First-principles data

[DFT (PBE)] CdZn2O3 in P3m1: unit-cell volume = 82.14 Å³, number of formula units Z = 1, volume per atom = 13.69 Å³
[PBE+D3(BJ)] InAgSSe in P3m1: volume of the unit cell (Z = 1) = 105.2 Å³, volume per atom = 26.31 Å³
[HSE06+D3] CuC4NH3I in P-1: unit-cell volume (Z = 2) = 263.7 Å³
[r2SCAN meta-GGA] Fe2CuAgTe4 in I-42m: cell volume = 434.6 Å³, number of formula units Z = 2
[r2SCAN meta-GGA] AgSiBS4 in I-4: conventional cell volume (Z = 2) = 261.2 Å³, volume per atom = 18.66 Å³
[PW91] sylvite (KCl): unit-cell volume = 255.1 Å³, number of atoms in the cell = 8
[DFT (PBE)] LiO in Fm-3m: cell volume V = 69.20 Å³, number of atoms in the cell = 8, volume per atom = 8.650 Å³
[r2SCAN meta-GGA] Cu2PmBS4 in I-42m: cell volume V (Z = 2) = 270.1 Å³
[DFT (PBEsol)] Cd2OTe in I-42d: unit cell volume = 372.0 Å³, number of formula units Z = 4
[HSE06 hybrid DFT] HfZrZn in P63/mmc: conventional cell volume = 119.8 Å³, number of formula units Z = 2, volume per atom = 19.97 Å³
[r²SCAN+rVV10] C12H8Br2CoN4 in P-1: conventional cell volume (Z = 2) = 658.8 Å³, volume per atom = 12.20 Å³
[HSE06 hybrid DFT] Nb2YGe2 in I4/mmm: unit-cell volume (10 atoms) = 194.2 Å³
[PBE+U] SiZrO4 in Cmmm: conventional cell volume = 127.2 Å³, number of formula units Z = 2, volume per atom = 10.60 Å³
[HSE06+D3(BJ)] AuPSe2 in P1: volume of the unit cell = 88.68 Å³, number of formula units Z = 1
[r2SCAN meta-GGA] In2TeO6 in P42/mnm: volume of the conventional unit cell = 222.5 Å³, number of formula units Z = 2
[EAM (force field)] W3Ag in Fm-3m: unit cell volume (16 atoms) = 266.3 Å³
[DFT (PBEsol)] Cr3SiP in P-42_1m: cell volume V (10 atoms) = 131.2 Å³
[r²SCAN+rVV10] LiGeSbSe3 in P2_1: unit cell volume = 279.7 Å³, number of formula units Z = 2, volume per atom = 23.31 Å³
[r2SCAN meta-GGA] InAgMg2S4 in I-42m: cell volume = 377.7 Å³, number of formula units Z = 2
[r²SCAN+rVV10] GaCuCs4Se4 in I222: cell volume V (20 atoms) = 693.2 Å³
[r²SCAN+U] CrMnF6 in P2/m: unit cell volume = 106.9 Å³, number of atoms in the cell = 8
[r2SCAN meta-GGA] TaCu2Al in Fm-3m: conventional cell volume (16 atoms) = 221.9 Å³, volume per atom = 13.87 Å³
[r2SCAN meta-GGA] TiLiB3 in R-3m: volume of the unit cell (hexagonal axes, 30 atoms) = 293.4 Å³, volume per atom = 9.780 Å³
[r²SCAN+U] K2MnF5 in C2/m: unit cell volume (Z = 4) = 561.3 Å³